Computed values

crystal	space group	theory	result
hexagonal Sc10Ga3Sb3	P-62m, No. 189	DFT-r2SCAN	ρλ product along the least favorable axis 58.3 ×10⁻¹⁶ Ω m²; transport spin polarization 12 %
monoclinic LaInBi3	P21/m, No. 11	r2SCAN+rVV10	ρλ product along the least favorable axis 73.1 ×10⁻¹⁶ Ω m²
tetragonal Sc2AgGa9	P4/mmm, No. 123	DFT-r2SCAN	ρλ product along the least favorable axis 14.3 ×10⁻¹⁶ Ω m²
Fe2Ni8Sn	C2/m	DFT-r2SCAN	ρλ product along the least favorable axis 13.0 ×10⁻¹⁶ Ω m²; transport spin polarization 81 %
Ba6S5F	C2/m	r2SCAN+rVV10	ρλ product along the least favorable axis 52.4 ×10⁻¹⁶ Ω m²
La2Ru2Ir3B4	Fmmm	DFT-r2SCAN	ρλ product along the least favorable axis 21.8 ×10⁻¹⁶ Ω m²
tetragonal FeNi2RhN	P4/mmm, No. 123	DFT-r2SCAN	ρλ product along the least favorable axis 9.56 ×10⁻¹⁶ Ω m²; transport spin polarization 6 %
Sc6AgGa5	Cmmm	DFT-r2SCAN	ρλ product along the least favorable axis 26.1 ×10⁻¹⁶ Ω m²
orthorhombic TbRuGe	Pnma, No. 62	DFT-r2SCAN	ρλ product along the least favorable axis 28.9 ×10⁻¹⁶ Ω m²
Rh2GaAl	Pmma	DFT-r2SCAN	ρλ product along the least favorable axis 18.6 ×10⁻¹⁶ Ω m²
2×2×2 charge-density-wave titanium diselenide	-	r2SCAN+rVV10	ρλ product along the least favorable axis 789 ×10⁻¹⁶ Ω m²
orthorhombic Sr2GaN	Pnma, No. 62	r2SCAN+rVV10	ρλ product along the least favorable axis 62.8 ×10⁻¹⁶ Ω m²